LiCmPo2 (R-3m)
functional: r2SCAN+rVV10
nearest neighbours (Li–Po): 3.11 Å
nearest neighbours (Cm–Po): 3.21 Å

C9H6IN (P21/c)
functional: r2SCAN+rVV10
formation energy: 0.1 eV/atom

Ti₁₁Co₄Ga₉ (Cmmm)
functional: r2SCAN meta-GGA
magnetisation: 0.048 T
spin polarisation at Fermi level: 20 %

Fe₂MnAl (I4mm)
functional: DFT (PBEsol)
resistivity at 300 K (a): 160 μΩ cm
resistivity at 300 K (c): 290 μΩ cm

VTa₈ (I4/mmm)
functional: PET-OMat-S (machine-learned potential)
volume: 18 Å³/atom

Sr₆CaZr(BO₃)₆ (R3̄), lithium dopant on a strontium site (Li(Sr)), at the allowed chemical potentials that minimize its formation energy
functional: r2SCAN with HSE06 band edges
remark: further charges may be stable
formation energy with Fermi level in mid gap: 0.22 eV

UGeS (P4/nmm), (100)-oriented surface, top layer a half layer of UGeS, then UGeS
functional: r2SCAN meta-GGA
tensile surface stress averaged over directions: 1.0 N/m

NiHfSnS₃ (Cmcm)
functional: r2SCAN+rVV10 shifted to the HSE06 gap
theoretical onset above band gap: 0.04 eV
onset of direct absorption at 10 per μm: 1.74 eV
direct absorption at 589 nm: 24 per μm
efficiency of an ideal solar cell 0.5 μm thick by direct absorption: 13.6 %